DFT results

L11 PtCo
functional: vdW-DF-cx
remark: not the ground state
net moment per formula unit: 0.00 μB

Mg₂MnH₇ [P4₂]
functional: r²SCAN
magnetic moment: 0.00 μB per formula unit

B₅CN₄ [Pmma]
functional: r²SCAN
magnetic moment per formula unit: 0.00 μB

Li₂LuMnSe₄ [P2/m]
functional: PBEsol
remark: another spin order may be lower
net moment: 4.0 μB per formula unit

Pu2Pd2In [P4/mbm]
functional: r²SCAN
remark: not the ground state
magnetic moment per formula unit: 10.63 μB

alpha-PbF2 [Pnma]
functional: r2SCAN+rVV10
magnetic moment per formula unit: 0.00 μB

Ga₂SiTe [I4̄2d]
functional: HSE06
total magnetic moment: 0.00 μB/formula unit

MnNi₅Ga₄ [P4/mmm]
functional: LAK
remark: another spin order may be lower
magnetic moment: 5.18 μB per formula unit

Fe₂Pd₃Ni [C2/m]
functional: HSE06
remark: another spin order may be lower
total spin moment: 8.83 μB/formula unit

ScMo6S8 [R-3]
functional: r2SCAN+rVV10
net magnetic moment: 0.00 μB per formula unit

RbFeAs₂O₇ [P1̄]
functional: r2SCAN+U
total spin moment: 0.00 μB/formula unit

L10 NiPt [P4/mmm]
functional: PBE
net moment: 1.07 μB per formula unit

RhCo₃ [P6̄m2]
functional: r2SCAN+rVV10
total magnetic moment per formula unit: 5.96 μB

SmRuGe [Pnma]
functional: r²SCAN
remark: 4f moments left out
net magnetic moment: 0.00 μB per formula unit

BiCl₂F [Pnma]
functional: r2SCAN+rVV10
magnetic moment: 0.00 μB per formula unit

Cd5Se4S [P3m1]
functional: r2SCAN+rVV10
magnetic moment per formula unit: 0.00 μB